Simulation summary

Calculations on tetragonal TiTaNbAl5 in #123 with r2SCAN+SOC yield a formation energy of -0.39 eV/atom.

With DFT (r2SCAN), we obtain for monoclinic Cs2CaThO4 in #10 a formation energy of -2.80 eV/atom.

Calculations on monoclinic ZrVS4 in #7 with DFT-LDA (remark: doubtful: it includes the strain energy of another functional's geometry) yield a formation energy of -1.31 eV/atom.

Calculations on rhombohedral TlRhTe2 in #166 (no spin) with DFT (r2SCAN) yield a formation energy of -0.37 eV/atom.

With DFT (r2SCAN), we obtain for hexagonal CaNi3B2 in #191 a formation energy of -0.35 eV/atom.

With DFT-LDA, we obtain for tetragonal CoNiGe2 in #123 a formation energy of -0.13 eV/atom.

With DFT (r2SCAN), we obtain for U3As2N2 in R-3m a formation energy of -1.45 eV/atom.

With DFT (r2SCAN), we obtain for triclinic NaFe2O3 in #2 a formation energy of -1.60 eV/atom.

With r2SCAN+rVV10, we obtain for orthorhombic RbKPtBi2 in #63 a formation energy of -0.44 eV/atom.

Calculations on Sr3MgCoO6 in R-3c with r2SCAN+U yield a formation energy of -2.43 eV/atom.

Calculations on monoclinic NiHfS2 in #11 with DFT (r2SCAN) yield a formation energy of -1.29 eV/atom.

With DFT (PBEsol), we obtain for tetragonal TiRu2 in #140 a formation energy of 0.12 eV/atom.

Measurements on AgCl (NaCl type, Fm-3m) find a formation enthalpy of -30.36 kcal/mol, or -0.6583 eV/atom (298 K). Calculations on CsCl-type AgCl with DFT (r2SCAN) yield a formation energy of -0.52 eV/atom.

With DFT (PBEsol), we obtain for ZrVC2 in R-3m a formation energy of -0.63 eV/atom.

Calculations on cubic LuPaTc2 in #225 with DFT (PBEsol) yield a formation energy of -0.19 eV/atom.

With DFT (r2SCAN), we obtain for tetragonal MnRh2TiTe2 in #122 a formation energy of -0.69 eV/atom.

With r2SCAN+rVV10, we obtain for NiTa2Se5 in Cmcm a formation energy of -0.83 eV/atom.

With DFT (r2SCAN), we obtain for MoZr3N4 in P-6m2 a formation energy of -1.41 eV/atom.

Calculations on vacancy-ordered double perovskite Cs2PtBr6 with PET-OMat-S (machine-learned potential) yield a formation energy of -1.21 eV/atom.

With SevenNet-l3i5 (machine-learned potential), we obtain for tetragonal RhPtNiAl3 in #99 a formation energy of -0.92 eV/atom.

With DFT (r2SCAN), we obtain for CaNiO3 in P6322 a formation energy of -1.92 eV/atom.

Calculations on trigonal AuCuGe2 in #164 with DFT (PBE) yield a formation energy of 0.03 eV/atom.

With r2SCAN+rVV10, we obtain for trigonal InTeI in #156 a formation energy of -0.51 eV/atom.

With DFT (r2SCAN), we obtain for monoclinic Ra2YInO5 in #11 a formation energy of -2.77 eV/atom.

Calculations on orthorhombic Sr(ClO2)2 in #68 with r2SCAN+rVV10 yield a formation energy of -1.02 eV/atom.

With MACE-MPA-0 (machine-learned potential), we obtain for hexagonal TaInS2 in #187 a formation energy of -0.88 eV/atom.

Calculations on LaZnIn in P63/mmc with DFT (r2SCAN) yield a formation energy of -0.56 eV/atom.

Calculations on cubic LiPt in #221 with DFT (r2SCAN) yield a formation energy of -0.51 eV/atom.

With r2SCAN+rVV10, we obtain for tetragonal FeIBrF in #115 a formation energy of -1.17 eV/atom.

Calculations on hexagonal BCl3 in #176 with optB86b-vdW yield a formation energy of -1.12 eV/atom.

Calculations on rhombohedral InGaO3 in #161 with MACE-MPA-0+D3(BJ) (machine-learned potential) yield a formation energy of -1.92 eV/atom.

Calculations on tetragonal CaYbNi2H4 in #123 with DFT (r2SCAN) yield a formation energy of -0.45 eV/atom.